Simulation summary

compound & symmetry & functional & result \\
\hline
monoclinic ZnPtNi & Cm, no. 8 & r2SCAN+SOC & magneto-crystalline anisotropy energy density K_MCA 0.66 MJ/m³; MAE 0.16 meV per magnetic atom; spin magnetization μ₀M 0.20 T \\
monoclinic CrLiKCl6 & C2, no. 5 & r2SCAN+SOC & magneto-crystalline anisotropy energy density K_MCA 0.011 MJ/m³; spin magnetization μ₀M 0.10 T \\
orthorhombic FeCrHf & Imma, no. 74 & r2SCAN+SOC & magneto-crystalline anisotropy energy density K_MCA 2.45 MJ/m³; magnetic hardness parameter √(K/(μ₀M_s²)) 3.83; theoretical limit of the magnetic energy product (BH)_max 42 kJ/m³; spin magnetization μ₀M 0.46 T \\
orthorhombic RhMn3Zr4 & Pmmm, no. 47 & r2SCAN+SOC & magneto-crystalline anisotropy energy density K_MCA 0.28 MJ/m³; MAE 0.084 meV per magnetic atom; magnetic anisotropy field HK 1.2 T; magnetic hardness parameter √(K/(μ₀M_s²)) 1.03; theoretical limit of the magnetic energy product (BH)_max 65 kJ/m³; spin magnetization μ₀M 0.57 T \\
orthorhombic Al5CuV6 & Immm, no. 71 & r2SCAN+SOC & magneto-crystalline anisotropy energy density K_MCA 0.17 MJ/m³; MAE 0.030 meV per magnetic atom \\
hexagonal Ti3MnO8 & P63mc, no. 186 & r2SCAN+SOC & magneto-crystalline anisotropy energy density K_MCA -0.097 MJ/m³; MAE -0.080 meV per magnetic atom; spin magnetization μ₀M 0.27 T \\
monoclinic VTiMnSe2S2 & Cm, no. 8 & r2SCAN+SOC & magneto-crystalline anisotropy energy density K_MCA 0.31 MJ/m³; MAE 0.13 meV per magnetic atom \\
CrPd5Au2 & I4/mmm & r2SCAN+SOC & magneto-crystalline anisotropy energy density K_MCA -0.91 MJ/m³; MAE -0.70 meV per magnetic atom; spin magnetization μ₀M 0.40 T \\
orthorhombic MnSrF4 & Cmcm, no. 63 & r2SCAN+SOC & magneto-crystalline anisotropy energy density K_MCA 0.023 MJ/m³ \\
Ra2CrTaO6 & Fm-3m & r2SCAN+SOC & magneto-crystalline anisotropy energy density K_MCA -0.027 MJ/m³; MAE -0.023 meV per magnetic atom \\
Mn2Pd9Cu & P4/mmm & r2SCAN+SOC & magneto-crystalline anisotropy energy density K_MCA -0.38 MJ/m³ \\
W2MnFe3 & R-3m & r2SCAN+SOC & magneto-crystalline anisotropy energy density K_MCA -14.9 MJ/m³; MAE -1.8 meV per magnetic atom \\